Simulation summary

Pt$_{2}$Nb(015) (Immm) by r2SCAN meta-GGA → surface energy σ 2.42 J/m2
phenacite-type lithium molybdate(10$\bar{1}$1), terminated by O over Li, Mo, O, Li (out of LiO) and 2 O, from the bulk band edges by r2SCAN meta-GGA → surface EA 3.52 eV